[HSE06+D3] Si₆Sb₃As in R3m, rhombohedral: net magnetic moment = 0.00 μB per formula unit